AgPTe3 in C2/m / PET-OMat-S (machine-learned potential) / cell volume 594.4 Å³ / number of atoms in the cell 20
nickel titanium germanide (Ni4TiGe3) in Im-3m / mBEEF / unit cell volume 197.3 Å³ / number of atoms in the cell 16
BiTeF in P6_3mc / SOGGA / unit-cell volume (6 atoms) 157.4 Å³
Ba3V2O8 in R-3m / MACE-MPA-0 (machine-learned potential) / volume of the conventional unit cell (hexagonal axes) 650.8 Å³ / number of atoms in the cell 39
Sc2Ga3 intermetallic in Immm / PET-OMAD-S (machine-learned potential) / conventional cell volume 183.0 Å³ / number of formula units Z 2
AgIn2PSe2 in I-4m2 / GGA-PBEsol / volume of the conventional unit cell 320.0 Å³ / number of atoms in the cell 12 / volume per atom 26.66 Å³
Nb2WTa5 in Imm2 / r²SCAN / cell volume V (Z = 2) 283.5 Å³ / volume per atom 17.72 Å³
Cd2SeTe in P3m1 / PET-MAD-S 1.6 (machine-learned potential) / unit-cell volume 383.3 Å³ / number of atoms in the cell 12 / volume per atom 31.94 Å³